First-principles data

Formula & Space group & Method & Result \\
\hline
Ti₅RuRh₄ & P4/mmm, tetragonal & r²SCAN & ⟨V_Bader⟩(Ti) 9.5 Å³; ⟨V_Bader⟩(Ru) 20.1 Å³; ⟨V_Bader⟩(Rh) 19.8 Å³ \\
Ca₅Zn₄ & C2/m, monoclinic & r²SCAN & ⟨V_Bader⟩(Ca) 17.9 Å³; ⟨V_Bader⟩(Zn) 40.1 Å³ \\